First-principles data

Formula & Symmetry & System & Functional & Result \\
\hline
SrCaVMoO₆ & P2₁, no. 4 & wavelength: 633, thickness: 10 & r2SCAN & plasma energy (minimum over polarisation directions) 0.06 eV; intermediate-to-maximum principal plasma frequency ratio 0.94; transparency bandwidth above the lowest plasmon energy 1.78 eV; reflectance (633 nm) 64 %; localised surface plasmon Q factor (−ε_1/ε_2) for 633 nm light 2.52; CIE L* 36 \\
Rb₄K₂O & I4/mmm, no. 139 & - & r2SCAN & plasma energy (minimum over polarisation directions) 2.43 eV; intermediate-to-maximum principal plasma frequency ratio 1; solar absorptance α_s (flat surface) 32 %; visible light transmittance of a film 10 nm thick 93 %; localised surface plasmon Q factor (−ε_1/ε_2) for 633 nm light 2.39; reflectance (633 nm) 69 % \\
BaN₄ & Pnma, no. 62 & - & r2SCAN & plasma energy (minimum over polarisation directions) 1.45 eV; intermediate-to-maximum principal plasma frequency ratio 0.61; solar absorptance α_s (flat surface) 43 %; visible light transmittance of a film 10 nm thick 75 %; localised surface plasmon Q factor (−ε_1/ε_2) for 532 nm light 1.55; reflectance (532 nm) 61 % \\
K₃C₄S & P3̄m1, no. 164 & - & r²SCAN+rVV10 & plasma energy (minimum over polarisation directions) 0.08 eV; intermediate-to-maximum principal plasma frequency ratio 1; solar absorptance α_s (flat surface) 65 %; visible light transmittance of a film 10 nm thick 93 %; localised surface plasmon Q factor (−ε_1/ε_2) for 1064 nm light 0.00; reflectance (1064 nm) 66 % \\